BaLaPd2As2 [P-3m1] by r2SCAN => energy above the hull (EAH) 0.0 meV atom⁻¹, E_coh 4.58 eV/atom, N(EF) 0.26 per eV per atom, unrenormalized Sommerfeld coefficient γ0 3.66 mJ/(mol K²), crystal density 7.27 g/cm³
Sr2Ni3AgAs4 [P-4m2] by r2SCAN => energy above the hull (EAH) 50 meV atom⁻¹, E_coh 3.84 eV/atom, N(EF) 0.35 per eV per atom, unrenormalized Sommerfeld coefficient γ0 8.4 mJ/(mol K²), crystal density 6.89 g/cm³
SrMgN [Cmcm] by r2SCAN+rVV10 => energy above the hull (EAH) 22 meV atom⁻¹, E_coh 3.61 eV/atom, N(EF) 0.29 per eV per atom, unrenormalized Sommerfeld coefficient γ0 2.07 mJ/(mol K²), crystal density 3.12 g/cm³
A15 V3Au [Pm-3n] by r2SCAN => lattice vibrational entropy at 50 K 10.0 J/(mol K), lattice vibrational entropy at 100 K 38.0 J/(mol K), lattice vibrational entropy at 200 K 89.6 J/(mol K), lattice vibrational entropy at 298 K 125.2 J/(mol K), lattice vibrational entropy at 600 K 192.8 J/(mol K), lattice vibrational entropy at 1000 K 243.2 J/(mol K)
V8Al4C3N [P-3m1] by r2SCAN => energy above the hull (EAH) 10 meV atom⁻¹, E_coh 5.63 eV/atom, N(EF) 0.58 per eV per atom, unrenormalized Sommerfeld coefficient γ0 21.9 mJ/(mol K²), crystal density 5.00 g/cm³
Sr2AgZn [Fm-3m] by r2SCAN => energy above the hull (EAH) 65 meV atom⁻¹, E_coh 2.16 eV/atom, N(EF) 0.84 per eV per atom, unrenormalized Sommerfeld coefficient γ0 7.88 mJ/(mol K²), crystal density 4.90 g/cm³
PrNiC2 [Amm2] by PBEsol+DMFT => electronic heat capacity coefficient 4.932 mJ/(mol K²)
ZrCuP2 [P4/nmm] by r2SCAN => energy above the hull (EAH) 41 meV atom⁻¹, E_coh 4.94 eV/atom, N(EF) 0.34 per eV per atom, unrenormalized Sommerfeld coefficient γ0 3.20 mJ/(mol K²), crystal density 5.97 g/cm³
BaCaAu2Zn2 [P-3m1] by r2SCAN => energy above the hull (EAH) 1 meV atom⁻¹, E_coh 2.94 eV/atom, N(EF) 0.58 per eV per atom, unrenormalized Sommerfeld coefficient γ0 8.22 mJ/(mol K²), crystal density 7.89 g/cm³, formation energy with SOC -0.636 eV/atom
RbBO2 (rubidium metaborate) [R-3c] by r2SCAN => lattice vibrational entropy at 50 K 14.0 J/(mol K), lattice vibrational entropy at 100 K 36.8 J/(mol K), lattice vibrational entropy at 200 K 70.0 J/(mol K), lattice vibrational entropy at 298 K 94.4 J/(mol K), lattice vibrational entropy at 600 K 147.2 J/(mol K), lattice vibrational entropy at 1000 K 192.8 J/(mol K) [lab value: standard entropy = 94.3 J/(mol K) (298 K)]
RbNiN2 [P4/mmm] by r2SCAN, harmonic, at constant volume => harmonic heat capacity CV at 298 K (r2SCAN) 78.0 J/(mol K)
Ba2MgIn3 [Fmmm] by r2SCAN => energy above the hull (EAH) 58 meV atom⁻¹, E_coh 2.65 eV/atom, N(EF) 0.37 per eV per atom, unrenormalized Sommerfeld coefficient γ0 5.22 mJ/(mol K²), crystal density 5.19 g/cm³
Co5Ga3 [Cmmm] by r2SCAN => lattice vibrational entropy at 50 K 11.2 J/(mol K), lattice vibrational entropy at 100 K 59.2 J/(mol K), lattice vibrational entropy at 200 K 157.6 J/(mol K), lattice vibrational entropy at 298 K 228.0 J/(mol K), lattice vibrational entropy at 600 K 362.4 J/(mol K), lattice vibrational entropy at 1000 K 462.4 J/(mol K)
moganite (silica) (SiO2) by r2SCAN => lattice vibrational entropy at 50 K 2.7 J/(mol K), lattice vibrational entropy at 100 K 9.6 J/(mol K), lattice vibrational entropy at 200 K 26.1 J/(mol K), lattice vibrational entropy at 298 K 41.4 J/(mol K), lattice vibrational entropy at 600 K 78.9 J/(mol K), lattice vibrational entropy at 1000 K 112.5 J/(mol K) [lab value: SiO2 (α-quartz, P3121): standard entropy = 41.5 J/(mol K) (298.15 K)]
InSe (indium monoselenide) [Pnnm] by r2SCAN => heat-capacity-weighted average of the mode Grüneisen parameters at 300 K 0.222, Cp at 300 K 48.14 J/(mol K), entropy at 298.15 K 82.94 J/(mol K) [lab value: InSe (phase not stated): heat capacity = 49.8 J/(mol K) (powder, 298.15 K, average of two measurements); InSe (rhombohedral, R3m): standard entropy = 81.6 J/(mol K) (298 K)]
Mg4TeSe3 [P-43m] by r2SCAN => isotropically averaged linear thermal expansion coefficient (TEC) at 300 K 5.922 ×10⁻⁶ K⁻¹, heat-capacity-weighted average of the mode Grüneisen parameters at 300 K 0.606, Cp at 300 K 185.12 J/(mol K), entropy at 298.15 K 267.60 J/(mol K)